Calculated properties

Calculations on a dilute Cu solute in TaW2Mo2 (R-3m) with DFT (r2SCAN) yield a heat of solution of Cu of 1.50 eV, a heat of solution of Cu at saturation of 1.50 eV, a change of volume by one atom of Cu of -4.7 Å³ and an excess of the heat at saturation over that from the element of 0.00 eV.
Calculations on Cu as a dilute alloying solute in Ti3TaC4 (I4/mmm, No. 139) with DFT (r2SCAN) yield a heat of solution of Cu of 2.07 eV, a heat of solution of Cu at saturation of 2.07 eV, a change of volume by one atom of Cu of 8.6 Å³ and an excess of the heat at saturation over that from the element of 0.00 eV.
Calculations on Cu as a dilute alloying solute in TaWMo (P4/nmm, No. 129) with DFT (r2SCAN) yield a heat of solution of Cu of 1.80 eV, a heat of solution of Cu at saturation of 1.80 eV, a change of volume by one atom of Cu of -1.9 Å³ and an excess of the heat at saturation over that from the element of 0.00 eV.
Calculations on Cu as a dilute alloying solute in ScTi2N3 (Immm, No. 71) with DFT (r2SCAN) yield a heat of solution of Cu of 1.80 eV, a heat of solution of Cu at saturation of 1.80 eV, a change of volume by one atom of Cu of 1.5 Å³ and an excess of the heat at saturation over that from the element of 0.00 eV.
Calculations on Cu as a dilute alloying solute in Ti2Ta4C5 (C2/m, No. 12) with DFT (r2SCAN) yield a heat of solution of Cu of 3.56 eV, a heat of solution of Cu at saturation of 3.56 eV, a change of volume by one atom of Cu of -0.7 Å³ and an excess of the heat at saturation over that from the element of 0.00 eV.